DFT results

* Ca2Pt3Al9 (space group C2/c): r2SCAN meta-GGA electrons per atom (filled shells, Pt 5d) 9.0, band centre from the Fermi level (filled shells, Pt 5d) -4.59 eV, electrons per atom (filled shells, Al 3p) 2.3, band centre from the Fermi level (filled shells, Al 3p) -3.72 eV
* Sc2Mg3AgAu2 (space group P-4m2): r2SCAN meta-GGA plasma frequency 4.24 eV, rms Fermi velocity 5.12 ×10⁵ m/s, resistivity times mean free path 15.0 ×10⁻¹⁶ Ω m², lowest plasma frequency 3.96 eV, highest plasma frequency 4.38 eV, resistivity times mean free path along best axis 14.3 ×10⁻¹⁶ Ω m²
* MnIn2F8 (space group C2/m): r²SCAN+U Curie Weiss temperature -11 K
* AgGaTeSe (space group I212121): r²SCAN+rVV10 mean electron mass 0.10 electron masses
* Sr3SnO4 (space group Amm2): SevenNet-0 (machine-learned potential) energy of formation -2.37 eV per atom
* V2BrClF4 (space group P21/m): r²SCAN+U+rVV10 bulk modulus 38 GPa
* C10H16Cl4CoN6O2 (space group C2/c): r²SCAN+rVV10 site moments (Co) 2.48 μB
* Cd5GeBr12 (space group C2/m): r²SCAN+SOC r2SCAN gap with the coupling 2.87 eV
* CsIBr6 (space group P-1): r2SCAN meta-GGA volume 40.2 Å³ per atom
* Zr2NiGa3 (space group R-3m): PET-OMat-S (machine-learned potential) volume 16.4 Å³ per atom
* CuAu3Zn8 (space group Fmmm): r2SCAN meta-GGA states at the Fermi level per eV per atom of its element (Cu 3d) 0.064, states at the Fermi level per eV per atom of its element (Au 5d) 0.052, states at the Fermi level per eV per atom of its element (Zn 3d) 0.006
* In4AlPN4 (space group Imm2): rev-vdW-DF2 (remark: doubtful: it includes the strain energy of another functional's geometry) energy of mixing from In4AlP5 and In4AlN5 in the Imm2 structure 91.14 meV/atom
* YAu3S3 (space group Pccm): r²SCAN+rVV10 density 7.01 g/cm³, energy above competing phases 109 meV/atom, cohesive energy 4.37 eV/atom
* amorphous O60Al40, sulfur atom occupying an aluminum site (S_Al), arithmetic mean over sites: r2SCAN meta-GGA (remark: the same calculation in HSE06 failed its lab check; a learned potential made the glass) transition level above valence band (+3/+2) 1.38 eV, transition level above valence band (+2/+1) -0.27 eV, transition level above valence band (+1/0) 2.52 eV, transition level above valence band (+3/+1) 0.56 eV
* ZrB2 on InP(001): r2SCAN meta-GGA interface energy 1.48 J/m²
* hexagonal perovskite Ba3MgSb2O9, 300 K: r2SCAN meta-GGA median free path (heat carriers) 20 nm, median speed (heat carriers) 2.6 km/s, median lifetime (heat carriers) 6.7 ps
* ZnRhF5 (space group C2/c): HSE06 hybrid DFT calculated least direct gap 3.23 eV, calculated band gap with spin-orbit coupling 3.22 eV
* C14H28MnN6O4S2 (space group P-1): r²SCAN+rVV10 volume 9.4 Å³ per atom
* Mg2SiSe4 (space group Pnma), europium atom occupying a magnesium lattice site (Eu_Mg), 4c position, (x, y, z) = (0.23, 0.25, 0.49), growth chemical potentials minimizing the defect's E_form: r²SCAN with HSE06 band edges formation energy with Fermi level at valence band top (charge +2) 0.49 eV, formation energy with Fermi level at valence band top (charge +1) -0.14 eV, formation energy with Fermi level at valence band top (charge 0) 0.71 eV, formation energy with Fermi level at valence band top (charge -1) 4.27 eV
* MnFe8Pt2Ni (space group Pmm2): PET-OMat-S (machine-learned potential) (remark: without LO-TO splitting) top optical phonon 260 cm⁻¹
* Ca2IrSi (space group R3m): r²SCAN+rVV10 interband ε2 (3 eV) 5.3, interband ε2 (5 eV) 3.2
* NbV2O7 (space group Pa-3): r²SCAN+U magnetisation 0.070 T, spin polarisation at Fermi level 99 %
* Ca3MoO6 (space group R-3): r2SCAN meta-GGA (remark: without LO-TO splitting) top optical phonon 778 cm⁻¹
* CaY2InC (space group P4/mmm): DFT (PBEsol) resistivity at 300 K 144.7 μΩ cm
* Y2Cu3AgGe4 (space group P-4m2): r2SCAN meta-GGA plasma frequency 4.47 eV, rms Fermi velocity 6.05 ×10⁵ m/s, resistivity times mean free path 16.0 ×10⁻¹⁶ Ω m², lowest plasma frequency 4.07 eV, highest plasma frequency 4.66 eV, resistivity times mean free path along best axis 15.0 ×10⁻¹⁶ Ω m²
* Y3MnGa3Ge2 (space group P-62m): r2SCAN meta-GGA quadrupole coupling size (Ge) 53.9 MHz, highest NQR line (Ge) 8.99 MHz
* Sr2IrSi (space group Amm2): r2SCAN meta-GGA electrons per atom (filled shells, Ir 5d) 8.5, band centre from the Fermi level (filled shells, Ir 5d) -2.39 eV, electrons per atom (filled shells, Si 3p) 3.4, band centre from the Fermi level (filled shells, Si 3p) -2.72 eV
* La2AlN3 (space group Pnma): r2SCAN meta-GGA energy of formation -1.51 eV per atom
* Na3Co(CO3)2Cl (space group Fd-3): r²SCAN+U net moment 0.00 μB per atom
* Al4CO4 (space group Cmc21): r2SCAN meta-GGA highest mode slope 6.8 cm-1/GPa, highest mode Gruneisen parameter 0.99, least Gruneisen parameter of modes from 50 cm-1 -1.4, bulk modulus 134 GPa
* Na2TiO2F (space group C2/m): r²SCAN+U electron mass (along a) 1.7 m_e, electron mass (along b) 3.8 m_e
* ScWF6 (space group Fm-3m): r²SCAN+SOC energy of formation -3.03 eV per atom